Computed values

Within r2SCAN with HSE06's shift, melt-quenched amorphous Ti₀.₄₉Ta₀.₃₁Al₀.₂O₂.₀₆ (remark: a learned potential made the glass) is found to have a computed Tauc gap of 4.157 eV and a refractive index at a wavelength of 633 nm of 2.188. melt-quenched amorphous Al₀.₈₅Si₀.₁Ta₀.₀₅O₁.₆ was studied in r2SCAN with HSE06's shift (remark: a learned potential made the glass), where its computed Tauc gap equals 5.014 eV and its refractive index at a wavelength of 633 nm equals 1.684. melt-quenched amorphous Si₀.₅₉Na₀.₃₃B₀.₀₈O₁.₄₇ was studied in r2SCAN with HSE06's shift (remark: a learned potential made the glass), where its computed Tauc gap equals 5.806 eV and its refractive index at a wavelength of 633 nm equals 1.482. Within r2SCAN with HSE06's shift, melt-quenched amorphous Si₀.₈₄Zn₀.₁₆O₁.₈₄ (remark: a learned potential made the glass) is found to have a computed Tauc gap of 5.587 eV and a refractive index at a wavelength of 633 nm of 1.510.